Calculated properties

1. PdC$_{10}$N$_{2}$H$_{8}$Cl$_{4}$ (P$\bar{1}$): hybrid DFT (HSE06) calculated VBM–CBM gap 3.60 eV
2. CsIrS2 (P63/mmc), (11-20) surface, 9.4 Å film: DFT-PBEsol calculated VBM–CBM gap 0.42 eV
3. Rh$_{8}$TlK$_{7}$Rb$_{16}$Cl$_{48}$ (P$\bar{3}$m1): HSEsol magnetization M 0.00 μB per atom
4. SnLa$_{8}$Sb$_{3}$Te$_{4}$ (R$\bar{3}$m), 119Sn Mössbauer spectrum: r²SCAN+rVV10 Sn IS vs. CaSnO$_{3}$ or SnO$_{2}$ 1.96 mm/s, Sn quadrupole splitting -0.10 mm/s, EFG tensor eigenvalue V$_{zz}$ for Sn 1.19 ×10²¹ V/m², EFG asymmetry (Sn) 0.00
5. Ba2CuAg (Amm2): DFT (r2SCAN) reflectance at a wavelength of 450 nm 39 %, reflectance at a wavelength of 550 nm 53 %, reflectance at a wavelength of 633 nm 59 %, reflectance at a wavelength of 650 nm 60 %
6. PtRhTi$_{2}$Si$_{2}$ (P$\bar{6}$m2): MS-PBEl E$_{f}$ -0.89 eV atom⁻¹
7. Si$_{3}$As$_{4}$ (P$\bar{4}$3m): r²SCAN+rVV10 modulus of elasticity in shear 47 GPa, elastic modulus 115 GPa
8. K2NiF4-type MgRb$_{2}$F$_{4}$ (I4/mmm): DFT-PBEsol lowest Γ-point phonon frequency excluding acoustic modes (imaginary reported as negative) 79.71 cm-1, direction-averaged lattice contribution to the thermal conductivity at room temperature 2.729 W/mK, basal-plane (⊥ c) lattice thermal conductivity at room temperature 3.193 W/mK, κ$_{L}$,c(300 K) 1.801 W/mK, direction-averaged lattice contribution to the thermal conductivity at room temperature with every element isotopically pure 2.744 W/mK
9. Ni2GeSi (P21/m): DFT (r2SCAN) CIE L* 78, CIELAB a* -1, b* 5, metric chroma C*$_{ab}$ 5
10. Al$_{4}$ZnPd$_{3}$Sr$_{2}$ (P$\bar{4}$m2): DFT (r2SCAN) real part of the relative permittivity at 633 nm -13, imaginary relative permittivity (2nk) at 633 nm 13
11. ordered Sn$_{1.5}$Ge$_{0.5}$N (P6$_{3}$/mmc): DFT (r2SCAN) cell volume per atom 17.0 Å^3/atom
12. ZrRh4Zn2Sn (P4/mmm): DFT (r2SCAN) modulus of elasticity in shear 66.2 GPa, elastic modulus 178 GPa, ν 0.34, density 10.3 g/cc, bulk modulus of elasticity 191 GPa, Ranganathan–Ostoja-Starzewski anisotropy index 1.5
13. Rh$_{2}$Mg$_{9}$Y$_{3}$ (Immm): DFT (r2SCAN) width of the photon-energy range with hyperbolic dispersion 0.00 eV, average interband contribution to Im(ε) in the 800–2500 nm range 42
14. Ta3Ir3Cu4 (P3m1): DFT (r2SCAN) E$_{f}$ 0.15 eV atom⁻¹
15. NbTaSiC$_{3}$ (P3m1): HISS C33 428.2 GPa, C44 53.35 GPa, polycrystalline Poisson's ratio ν (Hill average) 0.316, aggregate compressional wave velocity V$_{P}$ 6.915 km/s, transverse wave speed c$_{T}$ in a polycrystalline solid 3.583 km/s, Debye temperature from elastic constants 512.4 K
16. CuAl2O4 (Fd-3m): DFT (r2SCAN) size of the Al NMR quadrupolar coupling C$_{Q}$ 4.32 MHz, highest pure quadrupole resonance frequency of aluminum 1.16 MHz, EFG tensor eigenvalue V$_{zz}$ for O 5.20 ×10²¹ V/m², EFG asymmetry (O) 0.00, size of the O NMR quadrupolar coupling C$_{Q}$ 3.22 MHz, highest pure quadrupole resonance frequency of oxygen 0.966 MHz